DFT results

Rb$_2$TeBr$_4$I$_2$ (C2/m) was studied in PET-OMAD-S+D3(BJ) (machine-learned potential), where its lowest optical phonon at the zone centre (negative if imaginary) equals 21.50 cm⁻¹. IrYbNaH$_6$ (F$\bar{4}$3m) was studied in r²SCAN, where its electrons per atom (filled shells, H 1s) equals 1.2 and its band centre from the valence band top (filled shells, H 1s) equals -6.05 eV. Within r²SCAN, Al$_2$Au$_4$MgY (R$\bar{3}$m) is found to have a resistivity times mean free path along worst axis of 15.5 ×10⁻¹⁶ Ω m². La$_2$SrS$_2$F$_4$ (I4/mmm) (under biaxial strain of -0.5% in the (001) plane) was studied in AM05, where its energy relative to the unstrained cell equals 0.540 meV/atom and its mean in-plane stress, positive in tension equals -0.763 GPa. Hydrogen at an interstitial site in WBa$_2$O$_5$ (Pnma) was studied in derived from HSE06, and from the study of a defect (r²SCAN, against HSE06's band edges, with one trapped carrier's self-interaction removed), and from the study of a defect (r²SCAN, against HSE06's band edges), where its formation energy of H⁺ at hydrogen's donor level equals 1.48 eV. The tellurium vacancy in InMgCuTe$_3$ (Cm) (Wyckoff 2a (0.5, 0, 0.2), at the chemical potential limit that most favors the defect) was studied in r²SCAN+rVV10 with HSE06 band edges (remark: further charges may be stable), where its formation energy with Fermi level in mid gap equals 2.05 eV. ordered Ga$_{0.8}$Al$_{0.2}$As (R3m) was studied in rMS-RPBEl, where its mean electron effective mass equals 0.05 m_e. Be$_4$S$_3$O (P$\bar{4}$3m) (cell parameters taken from Be$_4$Se$_3$O) was studied in DFT-LDA, where its lowest optical phonon at the zone centre (negative if imaginary) equals 207.4 cm⁻¹, its mean electronic relative permittivity equals 5.051, its long-wavelength refractive index (mean over directions) equals 2.247 and its birefringence (extraordinary less ordinary index) equals 0.000. Pb7SSe4Te2 (R-3m) was studied in BEEF-vdW (remark: doubtful), where its hole mass (harmonic mean over directions) equals 0.142 m_e. C16H14Br2CuN2O4 (C2/c) was studied in r²SCAN+rVV10, where its mean Bader basin volume (N) equals 11.3 Å³, its mean Bader basin volume (H) equals 6.5 Å³, its mean Bader basin volume (Cu) equals 11.2 Å³, its mean Bader basin volume (C) equals 9.5 Å³, its mean Bader basin volume (O) equals 13.4 Å³ and its mean Bader basin volume (Br) equals 34.2 Å³. Within r²SCAN, Ir3Zn8 (C2/m) is found to have an electrons per atom (filled shells, Ir 5d) of 8.6, a band centre from the Fermi level (filled shells, Ir 5d) of -2.76 eV, an electrons per atom (filled shells, Zn 3d) of 10 and a band centre from the Fermi level (filled shells, Zn 3d) of -7.58 eV. Within r²SCAN+U+rVV10, CrGe$_2$F$_6$ (C2/c) is found to have a mean electron effective mass of 6.70 m_e.